First-principles data

1. SnPrGe in Cmcm, (111) face: r2SCAN+rVV10 WF 3.74 eV
2. YPb3/Ge(110) metal-semiconductor junction: r²SCAN interfacial energy 0.03 J/m^2
3. Ag2CaSe2 in P-3m1: SCAN+rVV10 formation energy from the elements -0.94 eV/atom
4. CuCs5O2Se in P4/mmm: r2SCAN+rVV10 shifted to the HSE06 gap RI (long-wavelength limit) 1.85, ε_inf 3.42, index of refraction at 589 nm 1.93, double refraction at long wavelengths 0.019, birefringence value (Δn) at λ = 589 nm 0.035, direct absorption onset at α = 1 μm⁻¹ 2.66 eV
5. Li3FeN2 (lithium nitridoferrate(III)) in Ibam: HSE mean atomic volume 9.3 A^3/atom
6. VPbRbCl6 in P312: r2SCAN+U+rVV10 shifted to the HSE06 gap calculated offset of the absorption onset above the band gap 0.02 eV, direct absorption onset at α = 10 μm⁻¹ 3.54 eV, α_dir(589 nm) 0.00 per μm, ideal solar cell efficiency η (thickness L = 0.5 μm, direct absorption) 8.7 %
7. Fe2CoRhP2 in Pmc21: r²SCAN magnetization M 0.64 μB per atom
8. Zn2MgS2Se in P3m1: GGA-PBEsol lattice parameter a 3.920 angstrom, length of lattice vector c 9.643 angstrom, mass per unit volume 3.859 g/cc, avg. NN distance r_NN 2.355 angstrom, d_min(Se–first shell) 2.427 angstrom, longest Se bond length in the first coordination shell 2.575 angstrom
9. C2H6ClCuN7 in P21/c: r2SCAN+rVV10 compression modulus 17 GPa
10. α-titanium in P63/mmc: r²SCAN Raman shift Δν̃ of the most intense peak 147 cm⁻¹
11. RbBSe3 in P21/c, chlorine-on-selenium substitution (Cl_Se), 4e (0.04, 0.69, 0.86): r2SCAN+rVV10 with HSE06 band edges E_ZPL (electron capture, initial charge 0) 1.15 eV, relaxation energy for electron capture in charge state 0 0.71 eV, mean phonon energy ħω for electron capture at q = 0 27 meV, lower-bound estimate of the Huang–Rhys parameter S for electron trapping in charge state 0 26.5, classical barrier for nonradiative electron capture in the 0 charge state 0.07 eV
12. Zn5Cu6Mg in P3m1: r²SCAN mass per unit volume 7.82 g/cc, energy above the convex hull of competing phases 55 meV/atom, cohesive energy per atom 2.78 eV/atom, density of states at the Fermi level 0.23 per eV per atom
13. tetragonal Zr9S2(001)/tetragonal SnO2(100): r2SCAN+rVV10 minimum distance across the interface d_min 2.02 angstrom, dipole-induced potential shift at the interface -2.22 eV
14. RuSe2 in Pa-3: r²SCAN C11 335 GPa, C12 56.3 GPa, C44 84.6 GPa
15. Np3U2O10 in P-1: HSE calculated min. direct gap 1.97 eV
16. Ga2Al3O8 in C2/m: r²SCAN C11 309 GPa, C12 135 GPa, C13 129 GPa, C22 373 GPa, C23 103 GPa, C33 328 GPa
17. Ta3ScC4 in Cmmm: r²SCAN Sc 3d orbital occupancy per atom 1.9, Ta 5d orbital occupancy per atom 3.6, C 2p orbital occupancy per atom 3.4, normalized first moment of the occupied C 2p projected density of states about E_F -4.18 eV
18. tetragonal Heusler MnRh2Sb: r2SCAN+SOC spin magnetisation 0.85 T
19. ScAg2Cs3F9 in P-3m1: r²SCAN resistivity × MFP, worst axis 410 ×10⁻¹⁶ Ω m², spin polarization P of the electric current -100 %
20. CoAu3(NH3)6(CN)6·2H2O in P-1: r2SCAN+rVV10 average Bader charge of Co 1.31 e, average Bader charge of Au 0.32 e, average Bader charge of C 0.86 e, average Bader charge of O -1.22 e, average Bader charge of N -1.28 e, average Bader charge of H 0.47 e
21. Y2TeO6 in P21/c: r²SCAN rms vibrational amplitude of yttrium along a single axis at T = 0 K 0.036 angstrom, rms vibrational amplitude of tellurium along a single axis at T = 0 K 0.029 angstrom, rms vibrational amplitude of oxygen along a single axis at T = 0 K 0.056 angstrom
22. ferroelectric orthorhombic ZrO2(210)/wurtzite-derived Zn2PN3(100): r2SCAN+rVV10 W_sep 1.90 J/m^2, minimum distance across the interface d_min 1.94 angstrom, dipole-induced potential shift at the interface -0.386 eV
23. MgEuF4 in Cmcm: r²SCAN mean atomic volume 13.4 A^3/atom
24. AgLaTeS in R-3m: r2SCAN+rVV10 and r2SCAN frequency of the strongest IR mode 234 cm⁻¹, highest infrared intensity among the vibrational modes 757 km/mol, total intensity of the IR-active modes 1386 km/mol, highest polar LO phonon frequency 282 cm⁻¹
25. GaAg2Y3 in P4/mmm: r²SCAN L* value 78, a* value 0.00, yellowness (b*) 13, chroma C* 13
26. HfBa2O2S2 in I4/mmm, at T = 300 K: r²SCAN phonon thermal conductivity in the a direction inside one 100 nm grain 3.3 W/(m K), grain-interior phonon thermal conductivity parallel to b at 100 nm grain size 3.3 W/(m K), lattice thermal conductivity along the c axis within a single 100 nm grain 0.89 W/(m K)
27. Cs2K2OI2 in I4/mmm: Boltzmann equation in r2SCAN mean phonon Γ/ω at 300 K (r2SCAN BTE) 8.33 %
28. CoEr3Si3 in C2/m: r²SCAN average Bader charge of Er 1.45 e, average Bader charge of Co -0.65 e, average Bader charge of Si -1.23 e
29. K3YNb2O8 in P-3m1: SCAN+rVV10 formation energy from the elements -2.93 eV/atom
30. CoK2Cl4F2 in C2/m: r2SCAN+U shifted to the HSE06 gap calculated offset of the absorption onset above the band gap 0.19 eV, direct absorption onset at α = 10 μm⁻¹ 2.41 eV, α_dir(589 nm) 1.7 per μm, ideal solar cell efficiency η (thickness L = 0.5 μm, direct absorption) 21.1 %
31. ordered CdSe0.25S0.75 in P-43m: r²SCAN magnetization M 0.00 μB per atom
32. Ni4Zr2ScGe2Si2 in Immm: r²SCAN closest Ni–Si contact distance 2.35 angstrom, closest Ni–Ge contact distance 2.43 angstrom, closest Sc–Ge contact distance 2.72 angstrom, closest Zr–Ni contact distance 2.76 angstrom